Mg2IrH6 (Fm-3m) / isotropic Eliashberg theory in r²SCAN / superconducting transition temperature from isotropic Eliashberg theory 126 K